Compound, Space group, Functional, Energy above hull (E_hull) [meV per atom], Cohesive energy [eV per atom], DOS at EF [per eV per atom], Sommerfeld parameter γ from the bare DOS at EF [mJ/(mol K²)], Theoretical density [g/cm³]
intermetallic ZrRu₆Ga₅, Cmmm, DFT (r2SCAN), 0.0, 5.25, 0.78, 22.1, 10.26
intermetallic LaY₅Al₃, P-62m, DFT (r2SCAN), 25, 4.23, 0.81, 17.10, 4.50